Computed values

BaCu2Ni in R3m / PET-OMat-S (machine-learned potential) / unit cell volume (hexagonal axes, 12 atoms): 252.5 Å³
Y2ZrN3 in P-3m1 / DFT-HSE06 / unit cell volume (6 atoms): 80.70 Å³ / volume per atom: 13.45 Å³
Zr2MoGe2 in P4/mbm / DFT-r2SCAN / unit cell volume (10 atoms): 178.6 Å³ / volume per atom: 17.86 Å³
Ba2SrRuO6 in Fm-3m / DFT-r2SCAN / unit cell volume: 626.6 Å³ / number of atoms in the cell: 40
PrAl3(BO3)4 in C2/c / DFT-r2SCAN / unit cell volume (80 atoms): 740.8 Å³
vanadium tin oxide (VSnO4) in Pmn21 / DFT-PBEsol / unit cell volume (12 atoms): 145.4 Å³
SrHfAu2 intermetallic in P4/mmm / optB86b-vdW / unit cell volume (4 atoms): 91.08 Å³ / volume per atom: 22.77 Å³
sodium nickel oxide (Na4NiO4) in P42/nmc / DFT-r2SCAN / unit cell volume (Z = 2): 281.5 Å³ / volume per atom: 15.64 Å³
TaC in F-43m / DFT-PBEsol / unit cell volume: 109.9 Å³ / number of formula units Z: 4 / volume per atom: 13.74 Å³
GeSi3O8 in C2 / rigid-ion Morse (force field) / unit cell volume: 347.6 Å³ / number of formula units Z: 2
potassium mercury tin selenide (K2HgSnSe4) in I-42m / DFT-r2SCAN / unit cell volume: 464.8 Å³ / number of formula units Z: 2
AgGaSeTe in Cc / DFT-PBEsol / unit cell volume: 432.1 Å³ / number of formula units Z: 4
NiCoAl intermetallic in F-43m / EAM (force field) / unit cell volume (12 atoms): 159.5 Å³
zinc iodide (ZnI2) in P1 / r2SCAN+rVV10 / unit cell volume: 430.1 Å³ / number of formula units Z: 4
bismuth chromium oxide (BiCrO3) in R-3c / r2SCAN+U / unit cell volume (hexagonal axes, 30 atoms): 347.4 Å³
Ti2VAu intermetallic in P4/mmm / vdW-DF3-opt1 / unit cell volume: 61.99 Å³ / number of formula units Z: 1
Nb3Fe intermetallic in Fm-3m / mBEEF (remark: doubtful: a missing or small moment may come from starting with too little spin, or none) / unit cell volume: 248.2 Å³ / number of atoms in the cell: 16 / volume per atom: 15.51 Å³
KAsF6 in R-3m / r2SCAN+D3(BJ)-ATM / unit cell volume (hexagonal axes): 330.6 Å³ / number of formula units Z: 3
Ca3GeO5 in P-43m / DFT-r2SCAN / unit cell volume (9 atoms): 129.0 Å³
spodumene (LiAlSi2O6) / DFT-r2SCAN / unit cell volume: 389.6 Å³ / number of atoms in the cell: 40
silver iron chromium oxide (AgFeCr2O8) in P-3m1 / r2SCAN+U / unit cell volume: 163.9 Å³ / number of formula units Z: 1
tantalum tungsten silicide (TaWSi) in P-62m / DFT-PBEsol / unit cell volume: 136.4 Å³ / number of atoms in the cell: 9
InGaNSb in Pmc21 / DFT (LDA) / unit cell volume (Z = 2): 165.5 Å³
Co3NiCu4 intermetallic in Fmm2 / DFT-PBEsol / unit cell volume: 349.2 Å³ / number of formula units Z: 4
magnesium vanadium oxide (MgV2O6) in Amm2 / MACE-MPA-0 (machine-learned potential) / unit cell volume: 284.1 Å³ / number of formula units Z: 2 / volume per atom: 15.79 Å³
B20 CoGe / DFT-r2SCAN / unit cell volume: 95.99 Å³ / number of atoms in the cell: 8 / volume per atom: 12.00 Å³
strontium manganese copper phosphide (Sr17MnCu18P18) in P3m1 / DFT-r2SCAN / unit cell volume: 1109 Å³ / number of formula units Z: 1
MgHgZn2TeSe3 in P1 / DFT-r2SCAN / unit cell volume: 213.0 Å³ / number of formula units Z: 1
Ga2GeO5 in Cmcm / MACE-MPA-0+D3(BJ) (machine-learned potential) / unit cell volume: 348.3 Å³ / number of atoms in the cell: 32 / volume per atom: 10.89 Å³
B2 AlRu in Pm-3m / DFT-PBE / unit cell volume: 27.21 Å³ / number of formula units Z: 1
Mo3P in I-42m / DFT-r2SCAN / unit cell volume (32 atoms): 462.4 Å³
yttrium iron boride (YFe4B4) in P42/nmc / DFT-r2SCAN / unit cell volume: 180.9 Å³ / number of formula units Z: 2